First-principles data

Tb₃ONSe₂ in C2/m was studied in HSE06 (remark: 4f levels left out), where its computed Eg (direct) equals 2.93 eV. Sr3AgBiO6 in R-3c was studied in HSE06, where its computed Eg (direct) equals 2.79 eV, its computed SOC-corrected band gap equals 2.57 eV and its computed minimum vertical band gap in the presence of SOC equals 2.77 eV.